Computed values

formula, space group, method, remark, result
Be5MgN4, No. 160, r2SCAN meta-GGA, -, "unit-cell volume (hexagonal axes, 30 atoms) 216.6 Å³"
Co2N, No. 65, DFT (PBEsol), -, volume of the unit cell 107.0 Å³; number of formula units Z 4; volume per atom 8.920 Å³
TbSrTlBr6, No. 163, r2SCAN+rVV10, -, unit-cell volume 671.0 Å³; number of formula units Z 2
Ra3Ba2Zr3O11, P4/mmm, r2SCAN meta-GGA, -, unit cell volume 320.7 Å³; number of formula units Z 1; volume per atom 16.88 Å³
K2SnCl4·H2O, No. 62, r2SCAN meta-GGA, -, volume of the unit cell 911.2 Å³; number of formula units Z 4
Zn3TcHf4, No. 123, r2SCAN meta-GGA, -, volume of the unit cell (8 atoms) 140.7 Å³
SnSiO4, No. 3, rigid-ion Morse (force field), -, cell volume V 265.6 Å³; number of atoms in the cell 18
rock-salt InN, Fm-3m, SOGGA, -, cell volume V (8 atoms) 99.69 Å³; volume per atom 12.46 Å³
InLiNa2P2, No. 115, PET-OMAD-S (machine-learned potential), -, unit cell volume (Z = 1) 121.9 Å³
rhombohedral Bi, No. 166, SevenNet-0 (machine-learned potential), -, "volume of the unit cell (hexagonal axes, 6 atoms) 215.5 Å³"
Mg3Cd3SSe5, No. 156, DFT (PBE), -, unit cell volume 332.3 Å³; number of atoms in the cell 12
Ruddlesden-Popper Ba2ZrO4, I4/mmm, r2SCAN+rVV10, -, unit-cell volume 234.8 Å³; number of atoms in the cell 14; volume per atom 16.77 Å³
TcReB4, No. 59, r2SCAN meta-GGA, -, unit cell volume 108.2 Å³; number of atoms in the cell 12
Ba6Sb2AsSe, No. 14, r2SCAN+rVV10, -, unit cell volume 859.6 Å³; number of atoms in the cell 20
L12 Rh3Hf, -, r2SCAN+D3, -, volume of the unit cell (Z = 1) 59.28 Å³
La3Ti2Ge4N11, P42bc, r2SCAN meta-GGA, -, unit cell volume (80 atoms) 1168 Å³; volume per atom 14.60 Å³
Au4YCs, No. 191, r2SCAN meta-GGA, -, unit-cell volume 169.1 Å³; number of formula units Z 1
cubic BAs, No. 216, r2SCAN+D3(BJ)-ATM, -, unit cell volume 108.5 Å³; number of formula units Z 4; volume per atom 13.56 Å³
KYMg2Se4, P-3m1, r2SCAN meta-GGA, -, unit cell volume (8 atoms) 222.3 Å³
ZrHfO4, No. 65, MACE-MPA-0 (machine-learned potential), -, unit cell volume 156.5 Å³; number of atoms in the cell 12
MoW2Ta, No. 6, HSE12s, -, unit cell volume (4 atoms) 64.39 Å³
WSSe, No. 156, PBE+D3(BJ), -, unit cell volume 223.1 Å³; number of atoms in the cell 12; volume per atom 18.59 Å³
FeBiZn3O6, No. 8, PBE+U, -, unit-cell volume (22 atoms) 292.4 Å³; volume per atom 13.29 Å³
PdRb2O2, No. 71, PET-OMAD-S (machine-learned potential), -, unit cell volume 175.7 Å³; number of atoms in the cell 10; volume per atom 17.57 Å³
ZnCdSe2, No. 160, HSE06 hybrid DFT, -, volume of the conventional unit cell (hexagonal axes) 312.0 Å³; number of formula units Z 3
Co4Ta3Ge4, No. 71, BEEF-vdW, -, cell volume V 309.1 Å³; number of atoms in the cell 22; volume per atom 14.05 Å³
Hg2Ag4SiGeS8, No. 6, HSE06 hybrid DFT, -, volume of the conventional unit cell (16 atoms) 367.0 Å³
GaInSb2O8, No. 2, SG4, -, cell volume (12 atoms) 139.6 Å³
AlSn3La12, No. 123, PET-OMat-S (machine-learned potential), -, cell volume V 508.4 Å³; number of formula units Z 1
CaSrO2, No. 123, TPSS, -, unit-cell volume (4 atoms) 63.13 Å³
GaCoPdSc, No. 216, r2SCAN meta-GGA, not the ground state, unit cell volume (16 atoms) 237.2 Å³
inverse spinel Mg2SnO4, Imma, rigid-ion Morse (force field), -, cell volume 325.7 Å³; number of formula units Z 4